Simulation summary

| Compound | Symmetry | Theory | EFG tensor eigenvalue Vzz for Sc [×10²¹ V/m²] | Sc quadrupolar asymmetry parameter ηQ | abs(CQ) for Sc [MHz] | Highest ν_NQR(Sc) [MHz] | EFG tensor eigenvalue Vzz for Zr [×10²¹ V/m²] | Zr quadrupolar asymmetry parameter ηQ |
|---|---|---|---|---|---|---|---|---|
| CSc2SnZr | P4/mmm, no. 123 | r2SCAN | -10.5 | 0.20 | 56.1 | 12.0 | -27.2 | 0.00 |